DFT (r2SCAN) run on Ga₂AlN₃ (C222₁, no. 20), (110) face, 8.5 Å thick film finished: E_vac − E_CBM = 5.66 eV